Computed values

1. geikielite (MgTiO3), at 2.5 GPa: DFT-PBEsol change in volume -1.396 %
2. hcp Mg (P6_3/mmc, no. 194), at 6 GPa: DFT-PBEsol change in volume -11.80 %
3. AlB2-type ScB2 (P6/mmm), at 10 GPa: DFT-PBEsol change in volume -4.492 %
4. dolomite CaMgC2O6 (R-3), at 3 GPa: DFT-PBEsol change in volume -3.003 %